According to r2SCAN with HSE06's shift, amorphous Ge35Sb5Te60 (remark: a learned potential made the glass) has a refractive index at 1550 nm of 4.822.